Calculated properties

We ran r2SCAN meta-GGA on orthorhombic W<sub>6</sub>Mo<sub>2</sub>Cr (Fmmm) and found that its states at Fermi level with spin-orbit coupling is 0.45 per eV per atom.
When triclinic C<sub>9</sub>H<sub>6</sub>S<sub>2</sub> (P-1) is calculated with r2SCAN+rVV10, the elastic constant (C44) is 9.0 GPa, the elastic constant (C55) is 4.2 GPa, the elastic constant (C66) is 7.4 GPa, the elastic constant (C14) is 2.0 GPa, the elastic constant (C15) is -0.6 GPa and the elastic constant (C16) is -0.6 GPa.
When a chromium dopant on a silicon site (Cr<sub>Si</sub>) in non-crystalline aluminum-silicon-oxygen (25 at.% Al, 12.5 at.% Si and 62.5 at.% O) (⟨…⟩ over sites) is calculated with HSE06 hybrid DFT (remark: this method failed its lab check; a learned potential made the glass; HSE06 spreads holes too much in silica; only 3 of 6 sites gave a value), the effective correlation energy U (charge +1) is 1.19 eV.
We ran PET-MAD-S 1.6+D3(BJ) (machine-learned potential) on orthorhombic SrYAgSe<sub>3</sub> (Cmcm) and found that its shear modulus (Hill average) is 16.82 GPa, its Young's modulus (Hill average) is 45.32 GPa, its Poisson's ratio (Hill average) is 0.347, its longitudinal speed of sound in a polycrystal is 3.544 km/s, its transverse speed of sound in a polycrystal is 1.716 km/s and its elastic Debye temperature is 195.7 K.
When trigonal LiAgBaF<sub>6</sub> (P312) is calculated with r2SCAN meta-GGA, the electrons per atom (filled shells, Ag 4d) is 8.9, the band centre from the valence band top (filled shells, Ag 4d) is -3.48 eV, the electrons per atom (filled shells, Ba 5p) is 5.9, the band centre from the valence band top (filled shells, Ba 5p) is -9.41 eV, the electrons per atom (filled shells, F 2p) is 5.7 and the band centre from the valence band top (filled shells, F 2p) is -2.27 eV.
When rhombohedral Mo<sub>3</sub>Ru<sub>3</sub>Ga<sub>2</sub> (R3m) (biaxially strained by +2% in the (0001) plane) is calculated with HSE06 hybrid DFT, the density of states within about 0.2 eV of the Fermi level is 0.146 states/eV per atom, the energy relative to the unstrained cell is 15.64 meV/atom and the mean in-plane stress, positive in tension is 8.531 GPa.
When Ru-99 Moessbauer spectrometry of orthorhombic LaRu<sub>2</sub>Ga<sub>3</sub> (Cmcm) is calculated with r2SCAN meta-GGA, the isomer shift against Ru metal (Ru) is -0.42 mm/s, the quadrupole coupling (Ru) is -0.62 mm/s, the field gradient Vzz (Ru) is -8.06 ×10²¹ V/m² and the field gradient's asymmetry (Ru) is 0.45.
When rhombohedral NaTlPb<sub>2</sub>Br<sub>6</sub> (R3) is calculated with r2SCAN+rVV10, the field gradient Vzz (Na) is 0.094 ×10²¹ V/m², the field gradient's asymmetry (Na) is 0.00, the quadrupole coupling size (Na) is 0.235 MHz, the highest NQR line (Na) is 0.118 MHz, the field gradient Vzz (Tl) is 5.54 ×10²¹ V/m² and the field gradient's asymmetry (Tl) is 0.00.
When rhombohedral Sb<sub>7</sub>Te (0001) (R3m) is calculated with r2SCAN+rVV10, the surface energy is 0.29 J/m².
When vacancy-mediated lanthanum self-diffusion in orthorhombic LaScO<sub>3</sub> (ion charge: 3, path: the easiest) is calculated with HSE06 on a learned potential's paths, the migration barrier is 3.27 eV.
When CuAsO3 (R-3) is calculated with r2SCAN+SOC (remark: The undoped crystal's own electrons and holes change the coefficient by 10 μV/K or more up to 10²¹ per cm³ at 300 K, up to 10²¹ at 600 K and up to 10²¹ at 900 K, and the second set's often at heavier doping and lower temperature too. Those values, of which some even have their sign reversed, hang on the overlap, and on giving electrons and holes the same relaxation time. r2SCAN can close a real gap. HSE06 gives these bands a gap of 0.80 eV; The holes are so heavy that they may hop rather than move in bands, which the calculation assumes), the undoped Seebeck coefficient (300 K) is -46 μV/K, the undoped Seebeck coefficient (600 K) is -60 μV/K and the undoped Seebeck coefficient (900 K) is -66 μV/K.
When amorphous Hf69Sr20Zr11 oxynitride with 17% N is calculated with r2SCAN with HSE06's shift (remark: a learned potential made the glass), the theoretical Tauc gap is 3.909 eV and the refractive index at 633 nm is 2.145.